Calculated properties

We ran r²SCAN+U on MgMnTi(PO4)3 [No. 9] and found that its average net Bader charge per Mg atom is 1.80 e, its average net Bader charge per Mn atom is 1.98 e, its average net Bader charge per Ti atom is 2.48 e, its average net Bader charge per P atom is 3.91 e and its average net Bader charge per O atom is -1.50 e.
When Ta2RhB2 [No. 127] is calculated with r²SCAN, the average net Bader charge per Ta atom is 1.46 e, the average net Bader charge per Rh atom is -0.88 e and the average net Bader charge per B atom is -1.02 e.
We ran r²SCAN on SrCoRhGe2 [No. 119] and found that its average net Bader charge per Sr atom is 1.39 e, its average net Bader charge per Co atom is -0.10 e, its average net Bader charge per Rh atom is -0.72 e and its average net Bader charge per Ge atom is -0.29 e.
When VCr2Mn [Immm] is calculated with r²SCAN, the average net Bader charge per V atom is 0.51 e, the average net Bader charge per Cr atom is -0.05 e and the average net Bader charge per Mn atom is -0.41 e.